Computed values

rhombohedral KLaS2 (potassium lanthanum sulfide) in #166 | r2SCAN+rVV10 | bulk modulus 42 GPa